Simulation summary

[r2SCAN] K₂NaLaF₆ (I4/m, No. 87): computed smallest direct gap = 7.128 eV
[r2SCAN] YThCo₄B₄ (P4/mmm, No. 123): density = 8.18 g/cm³, energy above competing phases = 0 meV/atom, cohesive energy = 5.88 eV/atom, states at Fermi level = 0.29 per eV per atom
[r2SCAN] Sr₂NiCu₃Sb₄ (P4̄m2, No. 115): density = 6.88 g/cm³
[r2SCAN] AgAlSiO₄ (I4̄, No. 82): electron effective mass = 0.46 electron masses
[vdW-DF2] RbBrCl₂ (R3̄m, No. 166): hole mass (harmonic mean over directions) = 2.033 m_e, shear modulus (Hill average) = 6.15 GPa, Young's modulus (Hill average) = 16.33 GPa, elastic constant C11 = 23.84 GPa, elastic constant C12 = 13.18 GPa
[PBEsol] Fe₅Co₂Ni (Pm, No. 6), neutral iron monovacancy (next to 6 Fe and 2 Ni), 32-atom supercell, referenced to the pure elements: formation energy = 1.74 eV
[HSE06] Li₂B₃O₄N (Pm, No. 6): computed least direct gap = 7.77 eV
[HSE06 + SOC] CsNa₂Cl₃·2H₂O (C2/c, No. 15), holes: highest power factor over relaxation time (300 K) = 19 ×10¹⁰ W/(m K² s), highest power factor over relaxation time (600 K) = 17 ×10¹⁰ W/(m K² s), highest power factor over relaxation time (900 K) = 15 ×10¹⁰ W/(m K² s)
[HSE06] In₆N₃PAs₂ (P31m, No. 157), 6 GPa: density of states within about 0.4 eV of the Fermi level = 0.094 states/eV per atom
[r2SCAN+rVV10] Ca₆CuN (C2/m, No. 12): mean Bader charge (Ca) = 0.79 e, mean Bader charge (Cu) = -2.62 e, mean Bader charge (N) = -2.15 e
[r2SCAN+U] CoSn(SO4)2 (P-1): energy above hull = 49 meV/atom, density = 3.92 g/cm³, formation energy with spin-orbit coupling = -1.528 eV/atom
[SOGGA] half-Heusler GdNiBi, neutral oxygen interstitial defect, 24-atom supercell, referenced to the pure elements (remark: doubtful: it includes the strain energy of another functional's geometry): formation energy = -1.71 eV